Computed values

Formula & Space group & Method & Conventional cell volume (hexagonal axes, Z = 3) [Å³] \\
\hline
Y$_{2}$Ni$_{11}$Be$_{6}$ & R$\bar{3}$m, No. 166 & r2SCAN meta-GGA & 643.0 \\